{"formula": "tetragonal BeAg2SnTe4", "sg": "I-42m", "xc": "PET-OMat-S (machine-learned potential)", "unit-cell volume [Å³]": 496.2, "number of formula units Z": 2}
{"formula": "trigonal Sr2NiF6", "sg": "P-3", "xc": "r2SCAN+U+rVV10", "unit-cell volume [Å³]": 113.9, "number of formula units Z": 1}
{"formula": "orthorhombic Y6Cu2Ag", "sg": "Immm", "xc": "r²SCAN", "cell volume V [Å³]": 930.6, "number of atoms in the cell": 36}
{"formula": "cubic Ba2BiTaO6", "sg": "Fm-3m", "xc": "TPSS", "volume of the conventional unit cell [Å³]": 643.3, "number of atoms in the cell": 40}
{"formula": "monoclinic CuSbSe", "sg": "C2/m", "xc": "r2SCAN+rVV10", "volume of the conventional unit cell (Z = 4) [Å³]": 297.1}
{"formula": "tetragonal CsSnBr2Cl", "sg": "P4/mmm", "xc": "r2SCAN+rVV10", "unit cell volume [Å³]": 184.1, "number of formula units Z": 1, "volume per atom [Å³]": 36.82}
{"formula": "monoclinic Zr4Pd3PtGe4", "sg": "Pm", "xc": "GGA-PBEsol", "conventional cell volume [Å³]": 200.9, "number of formula units Z": 1}
{"formula": "Ba2CaPbSe4", "sg": "P2/m", "xc": "r²SCAN", "volume of the unit cell [Å³]": 257.1, "number of formula units Z": 1}
{"formula": "tetragonal ReAlGe", "sg": "P4/nmm", "xc": "r²SCAN", "volume of the conventional unit cell (6 atoms) [Å³]": 85.98}
{"formula": "chalcopyrite-type zinc tin antimonide", "xc": "LDA", "volume of the unit cell (Z = 4) [Å³]": 481.3, "volume per atom [Å³]": 30.08}
{"formula": "Y3PtNi2", "sg": "P4/mmm", "xc": "BEEF-vdW", "volume of the conventional unit cell (Z = 1) [Å³]": 122.0}
{"formula": "ScPd2CuAu6", "sg": "Cmmm", "xc": "r²SCAN", "conventional cell volume (20 atoms) [Å³]": 331.0}